DFT results

vdW-DF-C09 run on CoNbVO6 (P1) (remark: another spin order may be lower) finished: net magnetisation per formula unit = 3.00 μB
r²SCAN+rVV10 run on CuRbSe4 (#19) finished: net magnetisation per formula unit = 0.00 μB